Task: estimate the r2SCAN+rVV10 with HSE06 band edges result for Li on Sr's site in Rb2SrThS4 (P2/m).
Answer: emission FWHM at 300 K for electron capture in charge state 0 0.46 eV

Task: estimate the PET-MAD-S 1.6 (machine-learned potential) result for Sc4SnC2Se (P-6m2, No. 187).
Answer: cell volume per atom 17.3 A^3/atom

Task: estimate the r2SCAN+rVV10 result for melt-quenched amorphous Si-Mg-O-N (cation ratio Si:Mg = 88:12, N/(N+O) = 0.59) (remark: a learned potential made the glass).
Answer: electronic dielectric constant 3.38 and static dielectric constant 7.57

Task: estimate the r2SCAN result for In2GaAl2N5 (R3m) (+2% uniaxial strain along [1-100]) (remark: without LO-TO splitting).
Answer: highest optical phonon frequency at Γ 830 cm-1